DFT results

Calculations on tetragonal CoNb2 (space group I4/mcm) with TM yield a density of states within about 0.2 eV of the Fermi level of 0.901 states/eV per atom.
Calculations on tetragonal AsTeY (space group P4/nmm) with hybrid DFT (HSE06) yield a density of states within about 0.2 eV of the Fermi level of 0.259 states/eV per atom.
With DFT-PBEsol, we obtain for TiCo2Pt (space group P4/mmm) (-1.5% biaxial strain in the (001) plane) (remark: doubtful: the cell isn't fully relaxed) a density of states within about 0.2 eV of the Fermi level of 0.883 states/eV per atom, a mean Fermi velocity of 2.920 10⁵ m/s, a largest spin moment on one atom of 0.000 μB, an energy relative to the unstrained cell of 2.024 meV/atom and a mean in-plane stress, positive in tension of -3.888 GPa.
Calculations on CrW3C2N2 (space group P3m1) with DFT (LDA) yield a density of states within about 0.2 eV of the Fermi level of 0.344 states/eV per atom.